1. BaSrMg5Ag5 in Pmmm: BEEF-vdW unit-cell volume 302.9 Å³, number of formula units Z 1
2. Fe2ScSi2 in Pbcm: DFT (r2SCAN) unit-cell volume (Z = 4) 263.2 Å³
3. C3H14F5N in P-1: r2SCAN+rVV10 unit-cell volume 376.3 Å³, number of formula units Z 2, volume per atom 8.180 Å³
4. In3ZnAsSe4 in P1: PBEsol+D3(BJ) unit-cell volume 230.5 Å³, number of atoms in the cell 9, volume per atom 25.61 Å³
5. SnCdGe2As4 in Cm: DFT (PBEsol) unit-cell volume 390.5 Å³, number of atoms in the cell 16
6. Ga31HoO48 in P1: r2SCANh unit-cell volume (Z = 1) 752.8 Å³, volume per atom 9.410 Å³
7. La2SbSe in R-3m: PET-OMat-S (machine-learned potential) unit-cell volume (hexagonal axes, 12 atoms) 380.5 Å³
8. SrNa4Sb2 in R-3m: HSE06+D3 unit-cell volume (hexagonal axes, 21 atoms) 575.4 Å³, volume per atom 27.40 Å³
9. divanadium carbide (V2C) in P-3m1: SevenNet-0 (machine-learned potential) unit-cell volume (3 atoms) 32.97 Å³
10. ScB7N8 in Cm: PET-MAD-S 1.6+D3(BJ) (machine-learned potential) unit-cell volume (32 atoms) 299.8 Å³
11. PtZr in Pnma: DFT (r2SCAN) unit-cell volume 153.0 Å³, number of formula units Z 4, volume per atom 19.12 Å³
12. WSi in P-6m2: AM05 unit-cell volume 29.18 Å³, number of formula units Z 1, volume per atom 14.59 Å³
13. K3ScAs2 in Ibam: DFT (r2SCAN) unit-cell volume (Z = 4) 814.6 Å³
14. NiCoRuSi6 in P3m1: vdW-DF-C09 unit-cell volume (9 atoms) 123.1 Å³
15. PtRhTa2 in Cmmm: TM unit-cell volume (8 atoms) 126.1 Å³
16. InAlSe5 in Cc: rev-vdW-DF2 unit-cell volume 735.9 Å³, number of atoms in the cell 28, volume per atom 26.28 Å³
17. Cd2Hg2S3Se in P3m1: Stillinger-Weber (force field) unit-cell volume 205.6 Å³, number of formula units Z 1
18. Rh2As2SeS in Pm: MACE-MPA-0+D3(BJ) (machine-learned potential) unit-cell volume 104.9 Å³, number of atoms in the cell 6, volume per atom 17.48 Å³
19. NbTaAg2O6 in R3: DFT (PBE) unit-cell volume (hexagonal axes) 375.6 Å³, number of formula units Z 3
20. LiK2AsF6 in Fm-3m: DFT (r2SCAN) unit-cell volume 546.0 Å³, number of formula units Z 4, volume per atom 13.65 Å³
21. vanadium (V) in Pm-3n: DFT (PBEsol) unit-cell volume (8 atoms) 105.8 Å³, volume per atom 13.22 Å³
22. In5AsSb4 in R3m: DFT (PBEsol) unit-cell volume (hexagonal axes) 997.0 Å³, number of formula units Z 3
23. BaAl2Ti2O8 in C2/c: DFT (r2SCAN) unit-cell volume 1676 Å³, number of atoms in the cell 104, volume per atom 16.12 Å³
24. CePbSi2O8 in I-4m2: DFT (r2SCAN) unit-cell volume 294.7 Å³, number of formula units Z 2